Calculated properties

C1 In1 Y2 (P6_3/mmc)
functional: r²SCAN+SOC
unit cell volume (8 atoms): 183.7 Å³

As3 Ga3 In2 P2 (Cm)
functional: MACE-MPA-0 (machine-learned potential)
unit cell volume: 496.1 Å³
number of formula units Z: 2

Ca2 H6 Li1 Mn1 (Fm-3m)
functional: r2SCAN meta-GGA
unit cell volume (40 atoms): 360.4 Å³

Pt8 Ti1 (I4/mmm)
functional: DFT (PBE)
unit cell volume: 278.8 Å³
number of atoms in the cell: 18

Bi1 Cs1 Mo2 O8 (Pccm)
functional: r2SCAN meta-GGA
unit cell volume (Z = 2): 404.4 Å³

In4 S1 Se3 (P3m1)
functional: SevenNet-l3i5+D3(BJ) (machine-learned potential)
unit cell volume: 231.8 Å³
number of formula units Z: 1
volume per atom: 28.98 Å³

NbAgCo3Ni (R3m)
functional: MACE-MPA-0 (machine-learned potential)
unit cell volume (hexagonal axes, 18 atoms): 231.1 Å³

Co2 O6 Pd1 Rh1 (R3)
functional: r2SCAN meta-GGA
unit cell volume (hexagonal axes, Z = 3): 298.9 Å³

Y4O (Pm-3m)
functional: r²SCAN+D3(BJ)
unit cell volume (Z = 1): 120.3 Å³
volume per atom: 24.05 Å³

La3 Mg1 (Imm2)
functional: r2SCAN meta-GGA
unit cell volume (Z = 2): 274.0 Å³

Cl2 Cu1 F2 In1 (P4mm)
functional: DFT-LDA
unit cell volume: 92.80 Å³
number of formula units Z: 1
volume per atom: 15.47 Å³

Ba1 Ge1 Pt1 Zn2 (I4mm)
functional: r2SCAN meta-GGA
unit cell volume: 211.6 Å³
number of atoms in the cell: 10

Li2GaAlTe4 (I-4)
functional: r2SCAN meta-GGA
unit cell volume (16 atoms): 481.8 Å³

As1 In3 Sb2 (I-4m2)
functional: WC
unit cell volume (12 atoms): 386.8 Å³
volume per atom: 32.23 Å³

Cd2 Pb1 Se2 Te1 (P3m1)
functional: DFT-LDA
unit cell volume (Z = 1): 148.3 Å³

Ni1 Si2 Tb3 (Pnma)
functional: DFT (PBE)
unit cell volume: 529.2 Å³
number of formula units Z: 4

Al1 Bi1 Se2 Te1 (R3m)
functional: PBE+D3(BJ)
unit cell volume (hexagonal axes, Z = 3): 394.5 Å³

Pb2RuNbO6 (P4/mmm)
functional: DFT (PBE)
unit cell volume: 131.7 Å³
number of formula units Z: 1

In2GaSb3 (I-4m2)
functional: DFT (PBEsol)
unit cell volume (12 atoms): 390.5 Å³

Br2 I4 Tc1 Tl2 (C2/m)
functional: r²SCAN+rVV10
unit cell volume: 617.4 Å³
number of atoms in the cell: 18
volume per atom: 34.30 Å³

MnP-type RhAs
functional: HISS+SOC
unit cell volume: 120.9 Å³
number of formula units Z: 4

Ba4 K2 S5 (P2/m)
functional: r²SCAN+rVV10
unit cell volume: 394.8 Å³
number of atoms in the cell: 11

Li2LaIn (Fm-3m)
functional: DFT (PBE)
unit cell volume: 368.2 Å³
number of formula units Z: 4
volume per atom: 23.01 Å³

Nb4ZnAg2Al6Si3 (Pmm2)
functional: DFT (PBEsol)
unit cell volume: 248.0 Å³
number of formula units Z: 1
volume per atom: 15.50 Å³